Formula, Symmetry, System, Theory, Result
In3AlSb2Bi2, "Cm, #8", -, DFT-PBEsol, lattice parameter a 15.29 Å; unit-cell edge length b 4.607 Å; unit cell dimension c 8.008 Å; D_calc 6.174 g/cm³; average nearest-neighbor distance ⟨d_NN⟩ 2.776 Å; conventional-cell β 99.93 degrees
hcp Hf, P63/mmc, +4.5% shear strain between [0001] and [11-20], DFT-PBEsol, average nearest-neighbor distance ⟨d_NN⟩ 3.038 Å; shortest bond length from Hf to its first coordination sphere 3.038 Å; longest center-to-vertex distance in the Hf coordination polyhedron 3.161 Å
Mn8Ir9Ga2, P4mm, -, DFT-r2SCAN, D_calc 14.23 g/cm³; E_coh 5.44 eV atom⁻¹; Fermi-level density of states 0.511 per eV per atom
Sr2BN2(N3), "C2/m, #12", -, DFT-HSE06, cell volume per atom 18.3 Å^3/atom
Zr3InN4, "Pm-3m, #221", -, PET-OMAD-S (machine-learned potential), ΔH_f -1.32 eV atom⁻¹
K2Na7Lu3Si6O21, "P6_3/m, #176", -, "a learned potential, Reuss's bound at 300 K, on a structure that the potential relaxed and DFT didn't", bulk modulus in the Reuss approximation at room temperature computed with a machine-learned force field 87.4 GPa
Mn3O5, "P2/c, #13", "double counting: fixed, kelvin: 600", PBEsol+DMFT at 600 K with a fixed double counting, "smaller of the magnetic-ion shares of the valence and conduction band edge states in DMFT, taken as 0 when no gap exists or a wide band sets it 0.0 %"
Sn3As4, "P-43m, #215", -, r²SCAN+rVV10, D_calc 5.65 g/cm³; energy relative to competing phases 14 meV atom⁻¹; E_coh 3.30 eV atom⁻¹